{"formula": "hafnium vanadium boride (HfVB₃)", "sg": "Cmcm, no. 63", "xc": "DFT (r2SCAN)", "states at the Fermi level [per eV per atom]": 0.19}
{"formula": "Zr-Al-Sn compound Zr₄AlSn", "sg": "I422, no. 97", "xc": "DFT (r2SCAN)", "states at the Fermi level [per eV per atom]": 0.78}
{"formula": "Sc5Al", "sg": "Cmmm", "xc": "DFT (r2SCAN)", "states at the Fermi level [per eV per atom]": 0.54}
{"formula": "CuNiSe3", "sg": "C2/m", "xc": "DFT (r2SCAN)", "states at the Fermi level [per eV per atom]": 0.34}
{"formula": "Nb-Au-Al compound Nb₂AuAl", "sg": "P4/mmm, no. 123", "xc": "DFT (r2SCAN)", "states at the Fermi level [per eV per atom]": 0.63}
{"formula": "NbMn2Pt", "sg": "P4/mmm", "xc": "DFT (r2SCAN)", "states at the Fermi level [per eV per atom]": 0.36}
{"formula": "Ca-Au-Al compound Ca₃Au₃Al₈", "sg": "C2/m, no. 12", "xc": "DFT (r2SCAN)", "states at the Fermi level [per eV per atom]": 0.27}
{"formula": "Ni-Cu-Zn compound Ni₇Cu₄Zn", "sg": "P1̄, no. 2", "xc": "DFT (r2SCAN)", "states at the Fermi level [per eV per atom]": 0.93}
{"formula": "Sc-Mg-In compound ScMgIn₂", "sg": "P4/mmm, no. 123", "xc": "DFT (r2SCAN)", "states at the Fermi level [per eV per atom]": 0.31}
{"formula": "Fe-Rh-Ga compound Fe₂RhGa", "sg": "F4̄3m, no. 216", "xc": "DFT (r2SCAN)", "states at the Fermi level [per eV per atom]": 0.76}
{"formula": "calcium rhodium iridium silicide (Ca₂RhIrSi₂)", "sg": "Ibam, no. 72", "xc": "DFT (r2SCAN)", "states at the Fermi level [per eV per atom]": 0.44}
{"formula": "ScZnGa", "sg": "P63mc", "xc": "DFT (r2SCAN)", "states at the Fermi level [per eV per atom]": 0.15}